First-principles data

* Cu2HgRuSe4 [Pca21]: r2SCAN+rVV10 net moment per formula unit 0.00 μB
* AlAu₂Zn [Fm-3m, no. 225]: r2SCAN net moment per formula unit 0.00 μB
* MnO₆SnSr₂ [I4/m, no. 87]: PBEsol (remark: other calculations of this phase find no net moment) net moment per formula unit 3.0 μB
* FeBe3 [Pm-3m]: r2SCAN net moment per formula unit 1.73 μB
* B₂C₄Lu [Pmma, no. 51]: r2SCAN net moment per formula unit 0.00 μB
* H₁₂Pd₄Sr₃ [Im-3m, no. 229]: r2SCAN net moment per formula unit 0.00 μB
* suredaite (PbS₃Sn): r2SCAN+rVV10 net moment per formula unit 0.00 μB
* CeO₄Th [R-3m, no. 166]: r2SCAN+rVV10 net moment per formula unit 0.00 μB
* F₆NaRb₂V [R-3m, no. 166]: r2SCAN+U net moment per formula unit 2.0 μB
* MgTa2S4 [Pnnm]: r2SCAN net moment per formula unit 0.00 μB
* O₃Sn₂ [P2₁/c, no. 14]: HSE06 net moment per formula unit 0.00 μB
* Ga₃IO₈ [Cmmm, no. 65]: optB86b-vdW net moment per formula unit 0.00 μB
* Ca₂NbNdO₆ [Pc, no. 7]: r2SCAN (remark: 4f moments left out) net moment per formula unit 0.00 μB
* AgCl₈Cu₂Pu [P-1, no. 2]: r2SCAN+rVV10 net moment per formula unit 3.0 μB
* IrSi₆₄ [R-3m, no. 166]: r2SCAN net moment per formula unit 0.00 μB
* ClLu₃O₄ [Cmcm, no. 63]: PBE net moment per formula unit 0.00 μB
* MgNbFe2 [Fm-3m]: r2SCAN (remark: another spin order may be lower) net moment per formula unit 4.45 μB
* Na₂Ni(SeO₄)₂·2H₂O [P-1, no. 2]: r2SCAN+U net moment per formula unit 0.00 μB
* HfSSi [P4/nmm, no. 129]: r2SCAN net moment per formula unit 0.00 μB
* GeIrMnRu [F-43m, no. 216]: r2SCAN (remark: other calculations of this phase find no net moment) net moment per formula unit 4.05 μB
* Cu16In8Al7ReS32 [P-4]: HSE06 net moment per formula unit 0.00 μB
* KCu(CN)2 [R-3m]: r2SCAN net moment per formula unit 0.00 μB
* Bi3SbS6 [C2/m]: r2SCAN net moment per formula unit 0.00 μB
* SiSeF8 [P-3]: r2SCAN+rVV10 net moment per formula unit 0.00 μB
* Heusler Co₂GaMn: TPSS net moment per formula unit 4.10 μB
* CoFe₂Ni₃Pt₂ [Pmmm, no. 47]: revTPSS (remark: another spin order may be lower) net moment per formula unit 10.75 μB
* CrO₈RbSe₂ [P-3, no. 147]: r2SCAN net moment per formula unit 0.00 μB
* AgAu₇O₂₄Se₈ [P-1, no. 2]: optB86b-vdW net moment per formula unit 0.00 μB
* Ba5Sn4O13 [I4/mmm]: r2SCAN net moment per formula unit 0.00 μB
* CrHf₃N₅ [C2/m, no. 12]: r2SCAN net moment per formula unit 0.00 μB
* MgS [F-43m]: r2SCAN+rVV10 net moment per formula unit 0.00 μB
* AgCo₂InTe₆ [Cm, no. 8]: r2SCAN+rVV10 net moment per formula unit 0.00 μB